According to PBEsol+DMFT, monoclinic Cr₃NiP₄ (space group No. 9) has a calculated E_gap of 0.00 eV. At the PBEsol level, SrAl2HfO6 (space group R32) shows a calculated E_gap of 3.69 eV. At the evGW@r2SCAN level, monoclinic SrCa₂PbTe₂Se₂ (space group No. 10) shows a calculated E_gap of 3.17 eV. At the PBEsol level, cubic TiPdNiGa (space group No. 216) shows a calculated E_gap of 0.00 eV. According to HSE06, tetragonal SrPbHg₂F₈ (space group No. 119) has a calculated E_gap of 3.72 eV. At the PBEsol level, monoclinic CMn₂ (space group No. 12) (ferromagnetic alignment) shows a calculated E_gap of 0.00 eV. At the r²SCAN level, Sr3MgGeP4 (space group Pnma) shows a calculated E_gap of 0.00 eV. According to GLLB-SC, tetragonal Mg₂CdHgTe₄ (space group No. 82) has a calculated E_gap of 2.19 eV.